Within r2SCAN with HSE06 band edges, interstitial Bi (Bi_i) in BaBi2O6 (space group P-31m, #162) (remark: further charges may be stable) is found to have a transition level above valence band (+3/+1) of 2.18 eV and a transition level below conduction band (+3/+1) of 0.64 eV. Within r2SCAN+rVV10 with HSE06 band edges, the Pd(111)/WS2(0001) interface (remark: this method failed a lab check: a barrier's change between two metals on one substrate) is found to have an electron barrier of 0.936 eV and a hole barrier of 0.568 eV. Within HSE06 hybrid DFT, CaMg2BiAs (space group P3m1) is found to have a theoretical least direct gap of 1.20 eV, a theoretical band gap with spin-orbit coupling of 0.62 eV and a theoretical least direct gap with spin-orbit coupling of 0.62 eV. Pd5Cu2 (space group C2/c) was studied in r2SCAN meta-GGA, where its magnetisation equals 0.12 T and its spin polarisation at Fermi level equals -48 %. Within r2SCAN+rVV10, C28H22Br4O4 (space group P-1) is found to have an energy of formation of -0.13 eV per atom. YPdCuSn2 (space group I-4m2, #119) was studied in r2SCAN meta-GGA, where its energy of formation equals -0.52 eV per atom. Pt(IO3)4 (space group P-1, #2) was studied in r2SCAN+rVV10, where its energy above hull equals 13 meV/atom, its cohesive energy equals 3.06 eV/atom, its density equals 5.98 g/cm³ and its formation energy with spin-orbit coupling equals -0.336 eV/atom. Within r2SCAN meta-GGA, Ni8In (space group I4/mmm) is found to have a volume of 11.5 Å³ per atom. Within r2SCAN meta-GGA, ZnOs2O6 (space group P42/mnm, #136) is found to have an electron mass (in the ab plane) of 1.4 m_e and an electron mass (along c) of 1.4 m_e. BaLa2Te4 (space group Cmcm) was studied in r2SCAN+rVV10, where its quadrupole coupling size (La) equals 26.4 MHz and its highest NQR line (La) equals 5.59 MHz. Within r2SCAN+rVV10, RbNaAg2Cl4 (space group I222) is found to have a quadrupole coupling size (Cl) of 20.3 MHz and a highest NQR line (Cl) of 10.2 MHz. Within r2SCAN meta-GGA, Zr2Pt2GaBi (space group I-42d) is found to have an energy above hull of 0.0 meV/atom, a cohesive energy of 5.64 eV/atom, a density of 11.04 g/cm³ and a formation energy with spin-orbit coupling of -0.966 eV/atom. Within r2SCAN meta-GGA, In3VO6 (space group R-3, #148) is found to have a nearest neighbours (V–O) of 2.01 Å and a nearest neighbours (In–O) of 2.13 Å. Within r2SCAN+rVV10, MgTe(11-20) covered by ZrMo2(100) (remark: this method failed a lab check: work of separation) is found to have a work of separation of 1.98 J/m². PtI2 (space group Pnnm) was studied in r2SCAN meta-GGA, where its bulk modulus equals 11 GPa. CrTi3Te6 (space group R-3, #148) was studied in r2SCAN meta-GGA, where its largest atomic moment equals 3.61 μB, its magnetisation equals 0.27 T, its size of the spin polarisation at Fermi level equals 96 % and its lead of parallel spins over the best other order equals 15 meV per magnetic atom.